Computed values

crystal  space group  case  theory  remark  result  expt.
BaHI  P4/nmm  electrons  r2SCAN with spin–orbit coupling  -  S (900 K, doping 1e+18 cm⁻³) -552 μV K⁻¹; S (900 K, doping 1e+19 cm⁻³) -355 μV K⁻¹; S (900 K, doping 1e+20 cm⁻³) -172 μV K⁻¹  -
ScIrZn  Cmcm  -  r²SCAN  -  occupation n_3d per Sc atom 1.9; DOS-weighted average of E − E_F over occupied Sc 3d states -2.17 eV; occupation n_5d per Ir atom 8.4; DOS-weighted average of E − E_F over occupied Ir 5d states -2.54 eV; occupation n_3d per Zn atom 9.9; DOS-weighted average of E − E_F over occupied Zn 3d states -7.39 eV  -
CsRbCdCl4  I4mm, tetragonal  -  r2SCAN with spin–orbit coupling  -  spin-splitting energy ΔE (VB) 0.00 meV; conduction band spin-splitting energy 0.00 meV  -
KZn4As3  R-3m, rhombohedral  -  r²SCAN  -  E_form -0.4 eV per atom  -
AgTe2F11  Ima2, orthorhombic  -  r2SCAN with spin–orbit coupling  -  spin-splitting energy ΔE (VB) 0.00 meV; α (VB spin splitting) 0.05 eV Å; conduction band spin-splitting energy 2 meV  -
NaLuSc2In2Se6  Cmcm  -  HSE06  -  computed bandgap energy 1.1 eV  -
AgGa7Al3  P3m1, trigonal  -  r²SCAN  -  interband imaginary permittivity ε″ at 0.5 eV 285; interband imaginary permittivity ε″ at 0.75 eV 152; interband imaginary permittivity ε″ at 1 eV 91; interband imaginary permittivity ε″ at 1.25 eV 70; interband imaginary permittivity ε″ at 1.5 eV 53; interband imaginary permittivity ε″ at 2 eV 31  -
CsHf2Te6  Immm, orthorhombic  -  r2SCAN+rVV10  -  E_form -0.9 eV per atom  -
Ta4Nb2W3 (01-13)  P-3m1, trigonal  -  r²SCAN  -  surface energy 2.8 J m⁻²  -
Nb4As3  Cmcm  (001) surface  the study of adsorption in HSE06+D4 (starting from r2SCAN's structures)  -  adsorption energy ΔE_H calculated with HSE06+D4 -1.04 eV  -
3C-SiC  F-43m  -  RPBE  -  transverse optical phonon frequency at the Γ point 766 cm^-1  zone-centre TO phonon 796.2 cm⁻¹ (3C, zero-pressure intercept of fit to pressure data, Raman scattering)
La4Al  C2/m  -  r²SCAN  -  plasma frequency 2.32 eV; rms electron group velocity at E_F 2.85 ×10⁵ m/s; ρλ 28.1 ×10⁻¹⁶ Ω m²; minimum plasma energy ħω_p 2.03 eV; ω_p,max 2.69 eV; electrical resistivity times electron mean free path (ρ·λ) for transport along the best axis 22.3 ×10⁻¹⁶ Ω m²  -
SrCa2O3  P-3m1, trigonal  -  HSE06  -  computed smallest valence-to-conduction band separation at the same k-point 5.31 eV; computed band gap in the presence of spin-orbit coupling 4.99 eV  -
C4Te6  P21/c, monoclinic  -  HSE06+D3(BJ)  -  computed lowest direct band-gap energy E_dir 0.963 eV  -
Sr3Co2WO9  C2/m, monoclinic  -  r2SCAN+U shifted to the HSE06 gap  -  computed onset–gap separation (E_onset − E_gap) 0.34 eV; photon energy hν at the 10 per micron onset of direct absorption 2.98 eV; linear absorption coefficient (direct transitions, 589 nm) 0.00 per μm; ideal solar cell efficiency for a 0.5 μm thick absorber with direct absorption only 8.8 %  -
MgNb2O4  Pbcm, orthorhombic  hole-type charge carriers  HSE06 with spin–orbit coupling  -  maximum S²σ/τ at 900 K for abs(S) ≥ 100 μV/K 17 ×10¹⁰ W/(m K² s)  -
film of RbI(100) on AgYTe2(001)  -  -  r2SCAN+rVV10  -  ideal work of separation 0.364 J m⁻²; closest atomic contact across the interface 3.22 Å; interface dipole (ID) -0.841 eV  -
γ-Cu2V2O7  -  -  r2SCAN+U  -  G 40 GPa; modulus of elasticity 103 GPa  -
YZn4  I4/mmm, tetragonal  -  r²SCAN  -  reflectance dip wavelength 490 nm; reflectivity at the dip wavelength 40 %  -
PbGe3O8  P-3m1, trigonal  -  r2SCAN+rVV10  -  volumetric mass density 7.13 g cm⁻³; energy relative to competing phases 83 meV atom⁻¹; cohesive energy per atom 4.78 eV per atom  -
SnPbGe3Si3  Pm, monoclinic  -  HSE12s+SOC  -  computed bandgap energy 0.0 eV  -
Hf2ZrPd3  P4/mmm  -  r²SCAN  -  resistivity × MFP, worst axis 27.7 ×10⁻¹⁶ Ω m²; spin polarization of the current -1 %  -
C12H9ClN4Pt  C2/c, monoclinic  -  r2SCAN+rVV10  -  occupation n_5d per Pt atom 8.5; centroid of the occupied Pt 5d PDOS (E_VBM = 0) -1.92 eV; occupation n_2p per C atom 2.8; centroid of the occupied C 2p PDOS (E_VBM = 0) -5.31 eV; occupation n_2p per N atom 3.1; centroid of the occupied N 2p PDOS (E_VBM = 0) -6.34 eV  -
Li3Tl3PtO8  R-3m  -  r²SCAN  -  computed smallest valence-to-conduction band separation at the same k-point 1.22 eV; computed band gap in the presence of spin-orbit coupling 1.09 eV  -
low quartz (SiO2)  -  Mg-for-Si substitution paired with a C-for-Si substitution  HSE06  C_Si–Mg_Si can rearrange into a lower defect; the host may rearrange around Mg_Si(0)  E_b for C_{Si} (q = 0) + Mg_{Si} (q = 0) → (C_{Si}–Mg_{Si}) (q = 0) (> 0 is attractive) 1.53 eV  -
La2O (10-14)  R-3m, rhombohedral  -  r²SCAN  -  work function φ 2.6 eV  -
RbMnScS3  Cmcm, orthorhombic  -  r²SCAN  -  mean atomic spin moment of manganese including its induced spin density 4.84 Bohr magnetons  -
AlAs0.5Sb0.5/In0.8125Al0.1875As on InAs0.125P0.875(001)  -  -  HSE06 with spin–orbit coupling  -  conduction band offset of In0.8125Al0.1875As with respect to AlAs0.5Sb0.5 -0.819 eV; valence band offset of AlAs0.5Sb0.5 with respect to In0.8125Al0.1875As -0.00157 eV; computed bandgap of AlAs0.5Sb0.5 1.57 eV; computed bandgap of In0.8125Al0.1875As 0.745 eV  -
ScSn3  Cmcm, orthorhombic  -  r²SCAN  -  electric field gradient V_zz at Sc -0.14 ×10²¹ V/m²; electric field gradient asymmetry η at the scandium nucleus 0.59; magnitude of the Sc quadrupole coupling constant 0.726 MHz; highest NQR transition frequency for Sc 0.150 MHz  -
ordered Zr0.5Ti0.5Si  Pmn21, orthorhombic  -  r²SCAN  -  interband imaginary permittivity ε″ at 0.5 eV 68; interband imaginary permittivity ε″ at 0.75 eV 47; interband imaginary permittivity ε″ at 1 eV 38; interband imaginary permittivity ε″ at 1.25 eV 30; interband imaginary permittivity ε″ at 1.5 eV 26; interband imaginary permittivity ε″ at 2 eV 18  -
NdHO  P4/nmm, tetragonal  -  r²SCAN  -  mean vibrational wavenumber of the Nd sublattice 138 cm^-1; mean vibrational wavenumber of the O sublattice 376 cm^-1; mean vibrational wavenumber of the H sublattice 920 cm^-1  -
Ba2HCl2F  P4/nmm, tetragonal  -  r²SCAN  -  compression modulus 40 GPa  -